Computed values

Crystal & Symmetry & Theory & γ [mJ/(mol K²)] \\
\hline
LaNi9In2 & P4/mbm, No. 127 & PBEsol+DMFT & 59.56 \\